Calculated properties

Within r2SCAN+U, orthorhombic TbCrO₃ in Pnma (T/K = 600) is found to have a median mean free path (MFP) of heat-conducting phonons of 40 nm, a median speed of heat-carrying phonons of 3.1 km/s and a κ-weighted median phonon relaxation time of 11 ps.
Within r²SCAN, monoclinic CuSc₂B₄O₁₀ in P2₁/c (T/K = 300) is found to have a median mean free path (MFP) of heat-conducting phonons of 37 nm, a median speed of heat-carrying phonons of 4.5 km/s and a κ-weighted median phonon relaxation time of 8.4 ps.
tetragonal ordered SrSe₀.₂₅S₀.₇₅ in P4/mmm (T/K = 300) was studied in r2SCAN+rVV10, where its median mean free path (MFP) of heat-conducting phonons equals 40 nm, its median speed of heat-carrying phonons equals 2.4 km/s and its κ-weighted median phonon relaxation time equals 16 ps.
Within r²SCAN, tetragonal CaCrO₄ in I4₁/amd (T/K = 300) is found to have a median mean free path (MFP) of heat-conducting phonons of 19 nm, a median speed of heat-carrying phonons of 3.3 km/s and a κ-weighted median phonon relaxation time of 4.7 ps.
hexagonal La₃AlVSe₇ in P6₃ (T/K = 600) was studied in r2SCAN+rVV10, where its median mean free path (MFP) of heat-conducting phonons equals 14 nm, its median speed of heat-carrying phonons equals 1.8 km/s and its κ-weighted median phonon relaxation time equals 7.2 ps.
tetragonal Ba₂Sc₂O₅ in P4/mmm (T/K = 300) was studied in r²SCAN, where its median mean free path (MFP) of heat-conducting phonons equals 3.5 nm, its median speed of heat-carrying phonons equals 2.9 km/s and its κ-weighted median phonon relaxation time equals 1.7 ps.
Within r2SCAN+U, rhombohedral Sr₃FeScO₆ in R3̄c (T/K = 300) is found to have a median mean free path (MFP) of heat-conducting phonons of 20 nm, a median speed of heat-carrying phonons of 3.3 km/s and a κ-weighted median phonon relaxation time of 5.4 ps.
Within r2SCAN+rVV10, HgCd3S4 in P-43m (at 300 K) is found to have a median mean free path (MFP) of heat-conducting phonons of 12 nm, a median speed of heat-carrying phonons of 1.5 km/s and a κ-weighted median phonon relaxation time of 8.9 ps.
trigonal ScAlTeO₆ in P3̄1c (T/K = 600) was studied in r²SCAN, where its median mean free path (MFP) of heat-conducting phonons equals 20 nm, its median speed of heat-carrying phonons equals 4.0 km/s and its κ-weighted median phonon relaxation time equals 4.5 ps.
Within r²SCAN, orthorhombic AlH₃ in Pnnm (T/K = 300) is found to have a median mean free path (MFP) of heat-conducting phonons of 71 nm, a median speed of heat-carrying phonons of 4.5 km/s and a κ-weighted median phonon relaxation time of 13 ps.
Within r2SCAN+U, Sr2CoTaO6 in Fm-3m (at 300 K) is found to have a median mean free path (MFP) of heat-conducting phonons of 7.3 nm, a median speed of heat-carrying phonons of 3.5 km/s and a κ-weighted median phonon relaxation time of 2.1 ps.
rhombohedral Cs₂Rb₂ZnBi₂ in R3̄m (T/K = 300) was studied in r2SCAN+rVV10, where its median mean free path (MFP) of heat-conducting phonons equals 9.3 nm, its median speed of heat-carrying phonons equals 1.1 km/s and its κ-weighted median phonon relaxation time equals 7.6 ps.